## LaInO$_{3}$ [P6$_{3}$/mmc, #194], pressure: 8 GPa
GGA-PBEsol results
lowest optical phonon at the zone centre (negative if imaginary): 68.61 cm⁻¹

## CaSn2Se3 [Immm], +1.5% shear strain between [001] and [010]
DFT-LDA results
lowest optical phonon at the zone centre (negative if imaginary): 53.66 cm⁻¹